Computed values

Formula	Symmetry	Theory	Result
ordered Ba0.5Ca0.5SnO3	P4/mmm	DFT (LDA)	volume of the conventional unit cell (10 atoms) 131.6 Å³; volume per atom 13.16 Å³
CuAsF4	Cmmm	DFT (PBEsol)	volume of the unit cell (12 atoms) 160.4 Å³
Sc-Ni-Cu compound ScNi4Cu	F-43m	hybrid DFT (HSE06)	cell volume (Z = 4) 295.8 Å³
Mg18Hg17MnS36 (magnesium mercury manganese sulfide)	C2	r2SCANh	volume of the unit cell (Z = 2) 3459 Å³
Ta-Zn-Al compound TaZn2Al	P4/mmm	DFT (PBEsol)	volume of the unit cell (4 atoms) 58.90 Å³
K2TeBr4	I4/mmm	PBEsol+D3	cell volume V 481.9 Å³; number of atoms in the cell 14; volume per atom 34.42 Å³
PbGe3O8	R-3	DFT (r2SCAN)	unit cell volume (hexagonal axes) 346.8 Å³; number of formula units Z 3; volume per atom 9.633 Å³
Cu3Au-type Pd3Mn	-	MACE-MPA-0 (machine-learned potential)	unit cell volume (4 atoms) 61.59 Å³
ScMoGeH	I4/mmm	DFT (PBEsol)	unit cell volume (16 atoms) 211.2 Å³; volume per atom 13.20 Å³
Ca2CuGa3Al4	P-4m2	hybrid DFT (HSE06)	unit cell volume 195.3 Å³; number of formula units Z 1
ScAlN2	Pmmn	DFT (r2SCAN)	cell volume (8 atoms) 79.01 Å³
monoclinic BaBiO3	C2/m	vdW-DF2	cell volume V (20 atoms) 368.7 Å³